formula, space group, system, functional, result
alpha-Sb2Te3, -, -, HSE06 + spin-orbit coupling, undoped Seebeck coefficient (300 K) -24 μV/K
Cs2PbSn2Te4, C2/m, "(010) surface, 8.8 Å thick", r²SCAN+rVV10, surface electron affinity 3.51 eV